HfS$_{8}$Zr$_{3}$ (P1) by GGA-PBE => conventional cell volume 248.7 Å³, number of formula units Z 1, volume per atom 20.73 Å³
Al$_{3}$Co$_{2}$Ni (P4/mmm) by PET-OMat-S (machine-learned potential) => unit cell volume 70.55 Å³, number of formula units Z 1